Computed values

beta-aluminum titanate was studied in GGA-PBEsol, where its unit cell volume (Z = 4) equals 325.2 Å³.

LaPtSb in F-43m was studied in r²SCAN, where its volume of the conventional unit cell equals 319.4 Å³ and its number of formula units Z equals 4.

ZnMgS2 in P4/mmm was studied in PBEsol+SOC, where its unit cell volume equals 66.42 Å³ and its number of atoms in the cell equals 4.

In4GaP4Bi in #44 was studied in SOGGA, where its cell volume V equals 522.0 Å³, its number of atoms in the cell equals 20 and its volume per atom equals 26.10 Å³.

TiHfMoSi6 in P2 was studied in GGA-PBEsol, where its unit cell volume (9 atoms) equals 128.2 Å³.

Within GGA-PBEsol, LT-TiPtGe is found to have a unit cell volume (12 atoms) of 206.9 Å³.

FeB-type hafnium monosilicide was studied in r²SCAN, where its volume of the conventional unit cell (Z = 4) equals 135.1 Å³.

V9Cr4 in R-3m was studied in r²SCAN (remark: doubtful: the run may have ended in a false, metastable or unconverged electronic or spin state), where its cell volume (hexagonal axes) equals 505.7 Å³ and its number of formula units Z equals 3.

La2ZnAgGe2 in #187 was studied in r2SCAN+SOC, where its volume of the conventional unit cell equals 143.1 Å³ and its number of formula units Z equals 1.

α-BaCu2Se2 was studied in r²SCAN, where its cell volume V (20 atoms) equals 433.6 Å³.

Ta2Ag9Ni in P4/mmm was studied in EAM (force field), where its cell volume V (12 atoms) equals 200.0 Å³.

Ba5SrTa2N6 in #38 was studied in GGA-PBEsol, where its unit-cell volume (28 atoms) equals 618.0 Å³.

Within r²SCAN, Y3MgAl8 in #156 is found to have a volume of the unit cell (Z = 1) of 237.0 Å³.

Within r²SCAN, CaYRh2 in #65 is found to have a conventional cell volume (Z = 2) of 158.8 Å³ and a volume per atom of 19.85 Å³.

pseudowollastonite (calcium metasilicate) in #15 was studied in r²SCAN, where its cell volume (Z = 24) equals 1584 Å³.

V9Fe3Ga4 in #6 was studied in r²SCAN, where its volume of the unit cell equals 207.5 Å³ and its number of atoms in the cell equals 16.

Within SevenNet-l3i5 (machine-learned potential), In5Ga3Bi8 in #12 is found to have a unit cell volume of 958.4 Å³ and a number of formula units Z of 2.

wurtzite cadmium sulfide in #186 was studied in GGA-PBEsol, where its unit cell volume equals 98.47 Å³ and its number of formula units Z equals 2.

Within r²SCAN, bcc silver is found to have a volume of the unit cell of 34.87 Å³ and a number of atoms in the cell of 2.

Within HSE, BaPbHf2O6 in Imm2 is found to have a unit cell volume (20 atoms) of 289.5 Å³ and a volume per atom of 14.47 Å³.

Within rigid-ion Morse (force field), Ti2GeO6 in #5 (remark: doubtful) is found to have a unit cell volume (Z = 2) of 332.5 Å³.

Within rSCAN, Au in Fm-3m is found to have a conventional cell volume (4 atoms) of 71.00 Å³.

Al2VO4 in Pbcm was studied in r2SCAN+U, where its unit cell volume equals 536.5 Å³ and its number of formula units Z equals 8.

Within GGA-PBEsol, SrTlB2O6 in R-3 is found to have a unit cell volume (hexagonal axes, 30 atoms) of 388.1 Å³.

MoOTe in #129 was studied in r2SCAN+rVV10, where its unit cell volume equals 104.4 Å³, its number of atoms in the cell equals 6 and its volume per atom equals 17.40 Å³.

Within GGA-PBE, BiGa3Al2N6 in #156 is found to have a conventional cell volume (Z = 1) of 151.7 Å³.

Within WC, La2Ni2SnSiC2 in P4mm is found to have a unit cell volume (8 atoms) of 138.9 Å³.

Within PET-OMat-S (machine-learned potential), Au3Ag2In2Bi3 in #12 is found to have a volume of the conventional unit cell of 503.3 Å³, a number of formula units Z of 2 and a volume per atom of 25.16 Å³.

SnGe6Si in I-42m was studied in r2SCAN+rVV10, where its cell volume equals 376.5 Å³, its number of formula units Z equals 2 and its volume per atom equals 23.53 Å³.

Within r²SCAN, CaPtZn4 in #216 is found to have a volume of the conventional unit cell of 372.5 Å³ and a number of formula units Z of 4.

Ba2Sb in #225 was studied in HSE, where its conventional cell volume equals 558.1 Å³, its number of atoms in the cell equals 12 and its volume per atom equals 46.51 Å³.

Within PW91, ZrAs (zirconium monoarsenide) in #225 is found to have a volume of the unit cell of 165.2 Å³, a number of formula units Z of 4 and a volume per atom of 20.65 Å³.